DFT results

Q: What does r²SCAN give for HfV<sub>2</sub>Rh<sub>9</sub> (P-3m1)?
A: The volume of the conventional unit cell (12 atoms) is 167.6 Å³.

Task: estimate the r²SCAN result for Cd3Fe5Ga4S16 (P1).
Answer: unit-cell volume (Z = 1) 622.4 Å³ and volume per atom 22.23 Å³

Task: estimate the r²SCAN+rVV10 result for Cs<sub>4</sub>Fe<sub>2</sub>O<sub>3</sub>Se<sub>2</sub> (P-3m1).
Answer: unit cell volume 306.2 Å³ and number of atoms in the cell 11

Q: What does r²SCAN give for LaSc3Fe (Pm-3m)?
A: The unit cell volume is 123.7 Å³ and the number of formula units Z is 1.

Task: estimate the r²SCAN+rVV10 result for Li<sub>2</sub>Cu<sub>8</sub>Sn<sub>3</sub> (P-3m1).
Answer: volume of the conventional unit cell 186.4 Å³, number of atoms in the cell 13 and volume per atom 14.34 Å³

Task: estimate the GGA-PBE result for K2PtI6 (Fm-3m).
Answer: conventional cell volume (36 atoms) 1484 Å³

Task: estimate the r²SCAN result for A15 Nb3Al (Pm-3n).
Answer: conventional cell volume 139.3 Å³ and number of formula units Z 2

Task: estimate the BEEF-vdW result for Y<sub>4</sub>BiP<sub>2</sub>Se (P2/m).
Answer: conventional cell volume (8 atoms) 203.0 Å³

Task: estimate the DFT-LDA result for fluorite-type nickel disilicide.
Answer: unit-cell volume (Z = 4) 152.0 Å³

Q: What does r²SCAN give for Ta<sub>3</sub>Au<sub>2</sub> (I4/mmm)?
A: The conventional cell volume (Z = 2) is 175.5 Å³.

Task: estimate the MACE-MPA-0 (machine-learned potential) result for SO3 (Pnma) (remark: doubtful: it relaxed to a cell whose proportions differ from the given one's by over 8%).
Answer: unit cell volume (16 atoms) 195.5 Å³

Q: What does GGA-PBE give for TmPt<sub>2</sub>In (Fm-3m)?
A: The cell volume (Z = 4) is 307.8 Å³ and the volume per atom is 19.24 Å³.

Q: What does PET-OMat-S (machine-learned potential) give for Ti3Nb2WN6 (Cmmm)?
A: The cell volume (24 atoms) is 246.5 Å³.

Task: estimate the HSE result for ullmannite-type IrSbSe (P213).
Answer: unit cell volume (12 atoms) 236.9 Å³

Q: What does HSE give for W2VMo3Cr2 (I4mm)?
A: The unit cell volume is 227.1 Å³, the number of atoms in the cell is 16 and the volume per atom is 14.19 Å³.

Q: What does r²SCAN give for Ac2PI (R-3m)?
A: The cell volume (hexagonal axes, 12 atoms) is 420.1 Å³.

Task: estimate the PET-OMAD-S (machine-learned potential) result for BaSr<sub>2</sub>Sn<sub>3</sub>O<sub>9</sub> (P4/mmm).
Answer: unit cell volume 203.9 Å³ and number of formula units Z 1

Q: What does r²SCAN+rVV10 give for KTlCl<sub>4</sub> (I-4)?
A: The volume of the unit cell is 357.0 Å³, the number of atoms in the cell is 12 and the volume per atom is 29.75 Å³.

Task: estimate the GGA-PBE result for TaRuSi (Pnma).
Answer: volume of the unit cell (Z = 4) 178.0 Å³

Q: What does PBE0 give for rocksalt uranium(III) nitride?
A: The unit cell volume is 119.8 Å³ and the number of atoms in the cell is 8.

Q: What does r²SCAN give for Pt<sub>2</sub>CuZn (P4/mmm)?
A: The cell volume is 55.20 Å³ and the number of atoms in the cell is 4.

Q: What does r²SCAN give for Hf<sub>6</sub>Ga<sub>2</sub>B (P-62m)?
A: The unit cell volume (Z = 1) is 166.9 Å³.

Q: What does r²SCAN give for Pt<sub>3</sub>InSn<sub>5</sub> (C2/m)?
A: The unit cell volume (36 atoms) is 785.5 Å³.

Task: estimate the PET-MAD-S 1.6 (machine-learned potential) result for Cs<sub>2</sub>Pb<sub>2</sub>Br<sub>3</sub>I<sub>3</sub> (Pmm2).
Answer: cell volume V (10 atoms) 465.4 Å³ and volume per atom 46.54 Å³

Task: estimate the PBE+D3(BJ) result for Ta2S5 (C2/m).
Answer: unit cell volume (Z = 2) 282.0 Å³

Q: What does r²SCAN+rVV10 give for BeCu2SnTe4 (I-42m)?
A: The unit cell volume (Z = 2) is 425.7 Å³.

Task: estimate the WC result for gallium sesquiselenide (I4<sub>1</sub>md).
Answer: cell volume (20 atoms) 554.8 Å³ and volume per atom 27.74 Å³

Task: estimate the r²SCAN result for TiNiSi-type MnNiSi.
Answer: unit cell volume 143.6 Å³ and number of formula units Z 4

Task: estimate the GGA-PBEsol result for Ni<sub>3</sub>GeTe<sub>4</sub> (I-42m).
Answer: unit cell volume (Z = 2) 381.4 Å³

Q: What does GGA-PBEsol give for L10 FeNi (P4/mmm)?
A: The unit cell volume is 21.67 Å³ and the number of atoms in the cell is 2.

Task: estimate the HSE result for In<sub>4</sub>RhCu (I422).
Answer: unit-cell volume (12 atoms) 236.0 Å³

Task: estimate the BEEF-vdW result for Heusler Ru2HfSn (Fm-3m).
Answer: volume of the unit cell 269.4 Å³ and number of formula units Z 4